First-principles data

Calculations on Li₂MgZrO₄ (No. 119) with HSE06 yield a magnetic moment of 0.00 μB/formula unit.
Calculations on Na₂NpI₆ (No. 148) with r2SCAN+rVV10 yield a magnetic moment per formula unit of 0.00 μB.
Calculations on CoNi₅ (No. 10) with OFR2 (remark: another spin order may be lower) yield a net magnetic moment of 4.92 μB per formula unit.
With r2SCAN0, we obtain for Sr2CuF8 (C2/m) a net moment per formula unit of 1.00 μB.